DFT results

| crystal | symmetry | theory | axial thermal expansivity (1/a)(da/dT) at 300 K [ppm/K] | αb (300 K) [ppm/K] | coefficient of thermal expansion (CTE) in the c direction at 300 K [ppm/K] |
|---|---|---|---|---|---|
| rhombohedral O25 P6 Si5 | R3̄ | r2SCAN | 6.8 | 6.8 | -1.7 |